Simulation summary

When Bi2SbS [R-3m] is calculated with AM05 (remark: doubtful), the density of states within about 0.2 eV of the Fermi level is 0.583 states/eV per atom and the mean Fermi velocity is 8.663 10⁵ m/s.
We ran DFT-LDA on palladium aluminum germanide (Pd7AlGe2) [I4/mmm] and found that its density of states within about 0.2 eV of the Fermi level is 0.298 states/eV per atom.